Calculations on Cu5ZnAl2 (space group I4_1/amd, No. 141) with DFT-r2SCAN yield a field gradient Vzz (Al) of -0.28 ×10²¹ V/m², a field gradient's asymmetry (Al) of 0.54, a quadrupole coupling size (Al) of 0.989 MHz and a highest NQR line (Al) of 0.282 MHz.
With DFT-r2SCAN, we obtain for LaRh2Al2 (space group P4/nmm, No. 129) a colour CIELAB (L*) of 79, a colour CIELAB (a*) of -2, a colour CIELAB (b*) of -2 and a colour CIELAB (C*) of 3.
With r2SCAN+U, we obtain for BaZnTiF7 (space group P21/c) a net magnetic moment of 0.1 μB per atom.
With r2SCAN+rVV10 with HSE06 band edges, we obtain for a substitutional rhenium impurity at the molybdenum site in WMoS4 (space group Cmm2, No. 35) (at the allowed chemical potentials that minimize its formation energy) a formation energy with Fermi level at valence band top (charge +1) of -0.04 eV and a formation energy with Fermi level at valence band top (charge 0) of 1.23 eV.
With DFT-r2SCAN, we obtain for the (110) face of NbFe4Ru (space group F-43m, No. 216) (outermost layer a half-occupied layer of Fe, subsurface NbFe2Ru) a mean surface energy of 2.58 J/m² and a mean tensile surface stress averaged over directions of 2.4 N/m.
With r2SCAN+rVV10, we obtain for Cs2Cd2Te2S (space group C2/m) a bulk modulus of 21 GPa.
With DFT-HSE06, we obtain for TaMoRu3Pt3 (space group P-6m2, No. 187) a calculated band gap of 0.0 eV.
Calculations on La3Ru3Al (space group Cmcm, No. 63) with DFT-r2SCAN yield a states at the Fermi level per eV per atom of its element (La 5d) of 0.45, a states at the Fermi level per eV per atom of its element (La 4f) of 0.049, a states at the Fermi level per eV per atom of its element (Ru 4d) of 0.59 and a states at the Fermi level per eV per atom of its element (Al 3p) of 0.33.
Calculations on NiAlCl6 (space group C2/m, No. 12) (+1.5% (100) biaxial strain) with DFT (LDA) yield a density of states within about 0.4 eV of the Fermi level of 0.381 states/eV per atom, a spin polarisation near the Fermi level of 57.49 % and a largest spin moment on one atom of 0.624 μB.
With r2SCAN+rVV10, we obtain for beryllium telluride (BeTe) (space group F-43m, No. 216) (without spin polarization) a calculated least direct gap of 4.02 eV. In experiments on BeTe (zinc blende, F-43m), the smallest direct gap is 4.1 eV (300 K, optical reflection).
With r2SCAN+rVV10, we obtain for calcium metaborate tetrahydrate (Ca[B(OH)4]2) (space group P-1, No. 2) a mean electron effective mass of 0.54 electron masses.
Calculations on CdLu2SiO6 (space group R-3, No. 148) with EV93 yield a mean electronic relative permittivity of 4.119, a long-wavelength refractive index (mean over directions) of 2.030 and a birefringence (extraordinary less ordinary index) of -0.100.
With DFT-r2SCAN, we obtain for Sc2Pd9Sb (space group P4/mmm, No. 123) a bulk modulus of 162 GPa.
Calculations on N on O's site in TaOI2 (space group C2/m) with r2SCAN+rVV10 with HSE06 band edges yield an emission width at 300 K (electron capture at charge 0) of 0.39 eV.
With DFT-PBEsol, we obtain for Ba4Pt2ZnCuSb4 (space group Imm2) a formation energy of -0.8 eV per atom.
Calculations on NbFeGe (space group P-62m) with DFT-r2SCAN yield a states at the Fermi level per eV per atom of its element (Nb 4d) of 0.70, a states at the Fermi level per eV per atom of its element (Fe 3d) of 0.65, a states at the Fermi level per eV per atom of its element (Ge 4s) of 0.011 and a states at the Fermi level per eV per atom of its element (Ge 4p) of 0.11.
With DFT-r2SCAN, we obtain for VCuZn3 (space group C2/m) a nearest neighbours (V–V) of 2.45 Å, a nearest neighbours (Cu–Zn) of 2.53 Å and a nearest neighbours (Zn–Zn) of 2.60 Å.
Calculations on Ag2NiInF8 (space group P2/m) with r2SCAN+U yield a density of 5.21 g/cm³.
Calculations on Cs2Pt3US6 (space group Fmmm, No. 69) with r2SCAN+rVV10 yield a bulk modulus of 35 GPa.
With DFT-r2SCAN, we obtain for BaAg2Zn5 (space group Immm, No. 71) a colour CIELAB (L*) of 89, a colour CIELAB (a*) of 1, a colour CIELAB (b*) of 3 and a colour CIELAB (C*) of 3.
Calculations on RhSF (space group P3m1, No. 156) with r2SCAN+rVV10 yield a nearest neighbours (Rh–S) of 2.23 Å and a nearest neighbours (Rh–F) of 2.24 Å.
Calculations on Ba2YAuO6 (space group Fm-3m, No. 225) with DFT-r2SCAN yield a bulk over shear modulus of 1.77, a longitudinal sound speed of 5.80 km/s, a transverse sound speed of 3.30 km/s, a mean sound speed of 3.66 km/s, a Debye temperature of 445 K and a minimum lattice thermal conductivity of 1.1 W/(m K).
Calculations on Rb4PuO5 (space group I4/m, No. 87) with DFT-r2SCAN yield a formation energy of -2.1 eV per atom.
With DFT-PBEsol, we obtain for RbAgF6 (space group R-3, No. 148) a shear modulus (Hill average) of 7.02 GPa, a Young's modulus (Hill average) of 18.26 GPa, an elastic constant C11 of 27.34 GPa, an elastic constant C12 of 9.78 GPa, an elastic constant C13 of 6.71 GPa and an elastic constant C33 of 36.85 GPa.